DFT results

When Ni3Te4 (Fd-3m, no. 227) is calculated with r²SCAN, the plasma frequency is 3.69 eV, the rms Fermi velocity is 4.34 ×10⁵ m/s, the resistivity times mean free path is 17.9 ×10⁻¹⁶ Ω m² and the spin polarisation of current is 12 %.
We ran r2SCAN+rVV10 shifted to the HSE06 gap on KNa2NpCl6 (R3, no. 146) and found that its refractive index at long wavelengths is 1.62, its electronic permittivity is 2.62, its refractive index at 589 nm is 1.64, its birefringence at long wavelengths is 0.011, its birefringence at 589 nm is 0.014 and its Abbe number is 45.
We ran r²SCAN on Ag2GaAlSe2S2 (C2, no. 5) and found that its computed band gap is 1.7 eV.
We ran r²SCAN on Ni10Co7Fe6Si7O40 (Cm, no. 8) and found that its volume is 10 Å³/atom.
When alpha-BeO is calculated with r²SCAN, the static dielectric constant is 7. Experimentally, BeO (P63mc) has a static permittivity of 6.6 (at 10 GHz).
We ran r²SCAN on PtRuO4 (P21/c, no. 14) and found that its mean Bader charge (Pt) is 1.73 e, its mean Bader charge (Ru) is 1.91 e and its mean Bader charge (O) is -0.91 e.
When CdZnGe2P4 (I-4, no. 82) is calculated with r²SCAN, the highest mode slope is 6.8 cm-1/GPa, the highest mode Gruneisen parameter is 1.36, the least Gruneisen parameter of modes from 50 cm-1 is -0.8 and the bulk modulus is 79 GPa.
We ran r²SCAN on Rb2LiCoH6 (P-3m1, no. 164) and found that its energy above hull is 0.0 meV/atom, its cohesive energy is 2.55 eV/atom and its density is 2.90 g/cm³.